Compound & Space group & Method & Result \\
\hline
ScCr$_2$Pd$_9$ & P4/mmm, tetragonal & r2SCAN & hull distance 3 meV atom⁻¹; energy of cohesion 4.39 eV atom⁻¹; total DOS at the Fermi energy 0.94 per eV per atom; unrenormalised electronic heat capacity coefficient 26.6 mJ/(mol K²); theoretical density 10.15 g/cc \\
Li$_3$Ag$_4$Zn$_2$ & P$\bar{3}$m1, trigonal & r2SCAN & hull distance 2 meV atom⁻¹; energy of cohesion 2.29 eV atom⁻¹; total DOS at the Fermi energy 0.30 per eV per atom; unrenormalised electronic heat capacity coefficient 6.39 mJ/(mol K²); theoretical density 6.99 g/cc \\
Mg$_6$Pd$_5$Pt & Cmmm, orthorhombic & r2SCAN & hull distance 0.0 meV atom⁻¹; energy of cohesion 3.79 eV atom⁻¹; total DOS at the Fermi energy 0.29 per eV per atom; unrenormalised electronic heat capacity coefficient 8.3 mJ/(mol K²); theoretical density 7.72 g/cc; energy of formation including the spin-orbit interaction -0.744 eV atom⁻¹ \\
Ca$_4$AuSn$_3$ & Pmm2, orthorhombic & r2SCAN & hull distance 52 meV atom⁻¹; energy of cohesion 3.42 eV atom⁻¹; total DOS at the Fermi energy 0.58 per eV per atom; unrenormalised electronic heat capacity coefficient 10.96 mJ/(mol K²); theoretical density 5.05 g/cc; energy of formation including the spin-orbit interaction -0.734 eV atom⁻¹ \\